Calculated properties

Q: What does r2SCAN+rVV10 give for P4/mmm Sr2Nb5O9(001) on Pn-3m Cu2O(110)?
A: The shortest nearest-neighbor distance across the interface is 1.78 Å.

Q: What does r2SCAN+rVV10 give for ZnCr₂O₄ (100) (Fd3̄m) covered by ZnGa₂O₄ (100) (Fd3̄m)?
A: The shortest nearest-neighbor distance across the interface is 1.96 Å and the interface dipole is 0.337 eV.

Q: What does r2SCAN+rVV10 give for SiO₂ (101) (I4̄2d) covered by RuAl₂ (111) (Fddd)?
A: The shortest nearest-neighbor distance across the interface is 1.88 Å.

Task: estimate the r2SCAN+rVV10 result for SrCaSn (001) (Pnma) covered by NdS (100) (Fm3̄m).
Answer: shortest nearest-neighbor distance across the interface 2.91 Å and interface dipole -0.15 eV